r2SCAN+D3(BJ)-ATM gives LaLu3Te4F4 [Imm2] a unit cell volume (Z = 2) of 505.2 Å³.

r2SCAN+rVV10 gives AgAuSb4 [P2/m] a unit cell volume (Z = 1) of 148.6 Å³.

PET-OMAD-S (machine-learned potential) predicts that Mg5In [Amm2] has a unit cell volume of 268.0 Å³, a number of formula units Z of 2 and a volume per atom of 22.34 Å³.

HSE06 predicts that V2O5 [C2/m] has a unit cell volume (Z = 2) of 193.3 Å³ and a volume per atom of 13.81 Å³.

r²SCAN predicts that Sn2HfSiO8 [C2/m] has a unit cell volume (Z = 2) of 264.1 Å³.

r²SCAN gives Ti2WNi [P4/mmm] a unit cell volume (4 atoms) of 58.76 Å³ and a volume per atom of 14.69 Å³.

GGA-PBEsol gives MgCdZn2Se4 [I-42m] a unit cell volume of 394.1 Å³ and a number of formula units Z of 2.

PBE+D3(BJ) predicts that WSeTe [P-6m2] has a unit cell volume (Z = 2) of 131.8 Å³ and a volume per atom of 21.96 Å³.

PBE+D3 gives Si2CGe [R3m] a unit cell volume (hexagonal axes) of 192.1 Å³, a number of atoms in the cell of 12 and a volume per atom of 16.01 Å³.

MACE-MPA-0 (machine-learned potential) predicts that Al4HfZrC5 [R3m] has a unit cell volume (hexagonal axes, Z = 3) of 398.6 Å³ and a volume per atom of 12.08 Å³.

PBE+U predicts that MgGd3AlS7 [P63] has a unit cell volume of 517.4 Å³ and a number of atoms in the cell of 24.

r²SCAN gives V7Te [Fd-3m] a unit cell volume (Z = 16) of 1796 Å³ and a volume per atom of 14.03 Å³.

MACE-MPA-0+D3(BJ) (machine-learned potential) gives HfGe2SiO8 [Cmmm] a unit cell volume (24 atoms) of 234.4 Å³.

r2SCAN+U predicts that InTi2RuO5 [Pmma] has a unit cell volume (Z = 8) of 962.6 Å³ and a volume per atom of 13.37 Å³.

r2SCAN+rVV10 gives Ag2SnTeSe2 [Cmc2_1] a unit cell volume of 699.8 Å³, a number of atoms in the cell of 24 and a volume per atom of 29.16 Å³.

PET-OMat-S (machine-learned potential) gives Cd8STe7 [Pmmm] a unit cell volume of 446.0 Å³ and a number of formula units Z of 1.

GGA-PBEsol predicts that Ta5GaSn2 [I4/mcm] has a unit cell volume of 569.6 Å³ and a number of formula units Z of 4.

LDA gives AuInSSe [P3m1] a unit cell volume (4 atoms) of 99.27 Å³.

AM05 predicts that Cs3Sb2Br9 [P-3m1] has a unit cell volume of 556.5 Å³, a number of atoms in the cell of 14 and a volume per atom of 39.75 Å³.

r²SCAN predicts that KCd4P3 [R-3m] has a unit cell volume (hexagonal axes) of 589.0 Å³, a number of formula units Z of 3 and a volume per atom of 24.54 Å³.

r²SCAN gives orthorhombic perovskite CaHfO3 a unit cell volume (Z = 4) of 253.8 Å³ and a volume per atom of 12.69 Å³.

GGA-PBE gives LaPd5 [P6/mmm] a unit cell volume of 113.0 Å³ and a number of atoms in the cell of 6.

PBEsol+D3(BJ) gives greenockite (CdS) a unit cell volume (4 atoms) of 95.66 Å³.

HSE06+D3(BJ) predicts that TeBiBr [P3m1] has a unit cell volume of 98.53 Å³, a number of atoms in the cell of 3 and a volume per atom of 32.84 Å³.